At the MACE-MPA-0 (machine-learned potential) level, tetragonal AlCuBaSi2 (I-4m2) shows a cell volume per atom of 20.2 A^3/atom.
According to DD-r2SCANH, tetragonal Al7PSb6 (I-4m2) has a calculated largest eigenvalue gap in the neighborhood of the Fermi level of 1.556 eV and a calculated occupied-unoccupied gap of 1.556 eV.
At the DFT (r2SCAN) level, SrPtPb (P213) (+1.5% biaxial strain in the (001) plane) shows a ρ of 8.894 g/cm^3, a mean nearest-neighbor separation of 2.854 angstrom, a shortest Pt–X distance (X in the first shell) of 2.698 angstrom, a longest Pt–neighbour distance in the first coordination sphere of 2.702 angstrom and a (001) out-of-plane strain of -1.599 %.
According to r2SCAN+rVV10, cubic Y3CBi (Pm-3m) has a cell volume per atom of 23.5 A^3/atom.
According to r2SCAN+rVV10, tetragonal CdK2Br2F2 (I4/mmm) has an energy separation ΔE to the next valence band of 0.00 eV.
At the r2SCAN+U level, tetragonal barium cerium niobate (I4/m) shows a Nb–O nearest-neighbor distance of 2.00 angstrom, a Ce–O nearest-neighbor distance of 2.35 angstrom and a Ba–O nearest-neighbor distance of 2.78 angstrom.
At the DFT (r2SCAN) level, orthorhombic Y3SiO (Pnma) shows an Y–O nearest-neighbor distance of 2.40 angstrom and an Y–Si nearest-neighbor distance of 2.83 angstrom.
According to DFT (r2SCAN), tetragonal zinc aluminum selenide (I-42m) has a K/G of 1.69, a P-wave velocity V_P of 4.39 km s⁻¹, a transverse sound velocity of 2.52 km s⁻¹, an average speed of sound of 2.80 km s⁻¹, a θ_Debye of 289 K and a κ_L,min of 0.63 W m⁻¹ K⁻¹.
According to r2SCAN+rVV10, tetragonal Sc2BaSb2O (P4/mmm) has a volume-normalised absorption cross-section of a small spherical particle in water over 400–700 nm of 11 μm²/μm³ and a volume-normalised absorption cross-section of a small spherical particle in water over 700–1350 nm of 6.0 μm²/μm³.
According to hybrid DFT (HSE06), triclinic C12H10Cd2N16 (P-1) has a calculated minimum direct energy gap of 2.60 eV and a calculated band gap including spin-orbit coupling of 2.57 eV.
At the DFT (r2SCAN) level, orthorhombic In2NiY (Cmcm) shows a ρ of 7.61 g/cm^3, a formation energy with respect to competing phases of -23 meV per atom, a cohesive energy of 3.93 eV/atom and a density of states at the Fermi energy of 0.41 per eV per atom.
According to DFT (r2SCAN), tetragonal CoFe3Y2Si4 (P-4m2) has a bulk modulus of 125 GPa.
At the DFT (r2SCAN) level, orthorhombic Sn2PtPd2Rh (Pmc2_1) shows a bulk modulus of 161 GPa.
At the vdW-DF3-opt2 level, Ti3AlC2 (P63/mmc) shows a ΔE_f of -0.84 eV/atom.
At the DFT (r2SCAN) level, the (100) surface of Ca2Fe2N3 (C2/m) shows an electron work function of 3.44 eV.
According to DFT (r2SCAN), monoclinic TiCe2Na3S6 (C2/m) has a ΔE_f of -1.88 eV/atom.